Crystal, Symmetry, System, Theory, Greatest distance moved by any host atom [angstrom]
CaLa3Fe4O12, Pm, "neutral O vacancy (site 1 of 8), 40-atom cell", r2SCAN, 0.135
triclinic Cs2Hg3Ge2S8, P-1, "neutral H interstitial defect, 30-atom cell", PBEsol, 0.772